Calculated properties

CaZn2Ti8O19 in P1 was studied in r2SCAN, where its conduction-band effective mass at 6° to the b direction equals 9.8 m0, its electron effective mass m<sub>e</sub>* at 15° from the (001) normal equals 14 m0 and its electron effective mass m* along a direction tilted 4° from the reciprocal axis a* equals 24 m0.
MnF<sub>3</sub> (manganese trifluoride) in No. 55 was studied in r²SCAN+U, where its electron m* (∥ c) equals 0.43 m0, its electron effective mass along the b axis equals 1.8 m0 and its effective electron mass in the a direction equals 1.9 m0.
Within r2SCAN, TlPd(SO<sub>4</sub>)<sub>2</sub> in No. 2 is found to have an electron effective mass at 14° from [110] of 11 m0, an electron effective mass at 29° from [1−1−1] of 25 m0 and an electron effective mass at 20° from [01−1] of 42 m0.
Within r²SCAN+rVV10, Bi<sub>2</sub>Te<sub>2</sub>S in No. 11 is found to have an effective electron mass in the a direction of 0.049 m0, an electron effective mass along the b axis of 0.67 m0 and a conduction-band effective mass normal to the (001) plane of 16 m0.
Within r²SCAN+rVV10, LiCl5 in Cm is found to have a m<sub>e</sub>* at 2° from c of 0.49 m0, an electron effective mass along the b axis of 6.5 m0 and an electron effective mass m* along a direction tilted 2° from the reciprocal axis a* of 8.3 m0.
Within r2SCAN, Na2BaHgF8 in P2/m is found to have an electron effective mass along the b axis of 16 m0 and an effective electron mass in the a direction of 37 m0.
Within r2SCAN, BiAuF<sub>6</sub> in No. 92 is found to have an electron effective mass in the ab plane of 27 m0 and an electron m* (∥ c) of 41 m0.
C<sub>10</sub>H<sub>8</sub>ClMnN<sub>3</sub>O<sub>2</sub> in No. 2 was studied in r²SCAN+rVV10, where its conduction-band effective mass at 16° to the b direction equals 1.8 m0, its electron effective mass m* along a direction tilted 19° from the reciprocal axis a* equals 5.0 m0 and its electron effective mass m<sub>e</sub>* at 6° from the (001) normal equals 20 m0.